Computed values

crystal; space group; theory; remark; mixing enthalpy with respect to P21/m AgAuS and P21/m AgAuSe [meV/atom]
Ag2Au2SeS; Pm; DFT (r2SCAN); doubtful: the cell and its end members may not have kept one structure; 4.574